First-principles data

orthorhombic Fe2GeS4 (Pnma, orthorhombic), 600 K
functional: DFT (r2SCAN)
median free path (heat carriers): 10 nm
median speed (heat carriers): 2.7 km/s
median lifetime (heat carriers): 3.1 ps

CuNb2O6 (Pbcn), at 600 K
functional: DFT (r2SCAN)
median free path (heat carriers): 8.4 nm
median speed (heat carriers): 2.9 km/s
median lifetime (heat carriers): 2.6 ps

rhombohedral Cu4SnP10 (R3m, rhombohedral), 300 K
functional: DFT (r2SCAN)
median free path (heat carriers): 9.2 nm
median speed (heat carriers): 2.1 km/s
median lifetime (heat carriers): 5.2 ps

InAlO3 (P63/mmc), at 600 K
functional: DFT (r2SCAN)
median free path (heat carriers): 32 nm
median speed (heat carriers): 3.7 km/s
median lifetime (heat carriers): 7.5 ps

monoclinic BaCO3, 300 K
functional: DFT (r2SCAN)
median free path (heat carriers): 12 nm
median speed (heat carriers): 2.3 km/s
median lifetime (heat carriers): 4.5 ps

Fe2TeO6 (P42/mnm), at 600 K
functional: r2SCAN+U
median free path (heat carriers): 26 nm
median speed (heat carriers): 3.9 km/s
median lifetime (heat carriers): 5.4 ps

BaZnO2 (Pnma), at 300 K
functional: DFT (r2SCAN)
median free path (heat carriers): 27 nm
median speed (heat carriers): 2.1 km/s
median lifetime (heat carriers): 11 ps

hexagonal Pr3WO6Cl3 (P6_3/m, hexagonal), 600 K
functional: DFT (r2SCAN)
median free path (heat carriers): 12 nm
median speed (heat carriers): 2.7 km/s
median lifetime (heat carriers): 4.6 ps

walstromite (BaCa2Si3O9), 600 K
functional: DFT (r2SCAN)
median free path (heat carriers): 11 nm
median speed (heat carriers): 2.9 km/s
median lifetime (heat carriers): 3.2 ps

monoclinic SnTeSe4 (C2/m, monoclinic), 600 K
functional: r2SCAN+rVV10
median free path (heat carriers): 19 nm
median speed (heat carriers): 1.9 km/s
median lifetime (heat carriers): 9.0 ps

BaErCuSe3 (Cmcm), at 300 K
functional: r2SCAN+rVV10
median free path (heat carriers): 26 nm
median speed (heat carriers): 1.8 km/s
median lifetime (heat carriers): 14 ps

trigonal CaMg2As2 (P-3m1, trigonal), 600 K
functional: DFT (r2SCAN)
median free path (heat carriers): 13 nm
median speed (heat carriers): 2.9 km/s
median lifetime (heat carriers): 4.3 ps

SrCaMgAs2 (Cmc21), at 600 K
functional: r2SCAN+rVV10
median free path (heat carriers): 12 nm
median speed (heat carriers): 2.4 km/s
median lifetime (heat carriers): 4.3 ps

rhombohedral Ga7Te10 (R32, rhombohedral), 600 K
functional: r2SCAN+rVV10
median free path (heat carriers): 64 nm
median speed (heat carriers): 1.6 km/s
median lifetime (heat carriers): 38 ps

half-Heusler ZrIrAs, 600 K
functional: DFT (r2SCAN)
median free path (heat carriers): 24 nm
median speed (heat carriers): 2.4 km/s
median lifetime (heat carriers): 7.5 ps

NiSO4 (P21/m), at 600 K
functional: r2SCAN+U+rVV10
median free path (heat carriers): 8.8 nm
median speed (heat carriers): 2.8 km/s
median lifetime (heat carriers): 2.7 ps